{"formula": "Zr2Ni2Sn", "sg": "Cmmm", "xc": "PBEsol+DMFT", "maximum PM-phase persistent d-shell moment [Bohr magnetons]": 0.046, "highest instantaneous on-site magnetic moment of the d electrons [Bohr magnetons]": 1.036, "ratio of the quasiparticle effective mass to the band mass": 1.089}
{"formula": "Co3PtCu2", "sg": "Amm2", "xc": "PBEsol+DMFT", "maximum PM-phase persistent d-shell moment [Bohr magnetons]": 1.304, "highest instantaneous on-site magnetic moment of the d electrons [Bohr magnetons]": 1.756, "ratio of the quasiparticle effective mass to the band mass": 3.462}
{"formula": "V2MoSe6", "sg": "P-6m2", "xc": "PBEsol+DMFT", "maximum PM-phase persistent d-shell moment [Bohr magnetons]": 0.590, "highest instantaneous on-site magnetic moment of the d electrons [Bohr magnetons]": 1.865, "ratio of the quasiparticle effective mass to the band mass": 1.629}
{"formula": "FeAl", "sg": "Pnma", "xc": "PBEsol+DMFT", "maximum PM-phase persistent d-shell moment [Bohr magnetons]": 1.154, "highest instantaneous on-site magnetic moment of the d electrons [Bohr magnetons]": 2.011, "ratio of the quasiparticle effective mass to the band mass": 2.586}
{"formula": "CaRuCoAs2", "sg": "I-4m2", "xc": "PBEsol+DMFT", "maximum PM-phase persistent d-shell moment [Bohr magnetons]": 0.078, "highest instantaneous on-site magnetic moment of the d electrons [Bohr magnetons]": 1.452, "ratio of the quasiparticle effective mass to the band mass": 1.172}
{"formula": "orthorhombic SrCuO2", "case": "at 15 GPa", "xc": "PBEsol+DMFT", "maximum PM-phase persistent d-shell moment [Bohr magnetons]": 0.780, "highest instantaneous on-site magnetic moment of the d electrons [Bohr magnetons]": 0.916}
{"formula": "FePd6Zn5(100) surface", "sg": "C2/m", "case": "19.6 Å film", "xc": "PBEsol+DMFT", "maximum PM-phase persistent d-shell moment [Bohr magnetons]": 2.768, "highest instantaneous on-site magnetic moment of the d electrons [Bohr magnetons]": 2.864}
{"formula": "SrAlVO5", "sg": "C2/c", "case": "neutral O vacancy (3-fold site), 32-atom cell", "xc": "PBEsol+DMFT", "maximum PM-phase persistent d-shell moment [Bohr magnetons]": 0.971, "highest instantaneous on-site magnetic moment of the d electrons [Bohr magnetons]": 1.563}
{"formula": "MgLa2MoO6", "sg": "R-3", "xc": "PBEsol+DMFT", "maximum PM-phase persistent d-shell moment [Bohr magnetons]": 1.727, "highest instantaneous on-site magnetic moment of the d electrons [Bohr magnetons]": 2.104}
{"formula": "W2Ru3Ir3", "sg": "Amm2", "xc": "PBEsol+DMFT", "maximum PM-phase persistent d-shell moment [Bohr magnetons]": 0.082, "highest instantaneous on-site magnetic moment of the d electrons [Bohr magnetons]": 1.530, "ratio of the quasiparticle effective mass to the band mass": 1.079}
{"formula": "HfPdSb", "sg": "P-62m", "case": "+0.5% biaxial strain in the (0001) plane", "xc": "PBEsol+DMFT", "maximum PM-phase persistent d-shell moment [Bohr magnetons]": 0.023, "highest instantaneous on-site magnetic moment of the d electrons [Bohr magnetons]": 0.707, "ratio of the quasiparticle effective mass to the band mass": 1.006}
{"formula": "LaMn7O12", "sg": "Im-3", "case": "at 6 GPa", "xc": "PBEsol+DMFT", "maximum PM-phase persistent d-shell moment [Bohr magnetons]": 3.951, "highest instantaneous on-site magnetic moment of the d electrons [Bohr magnetons]": 4.029}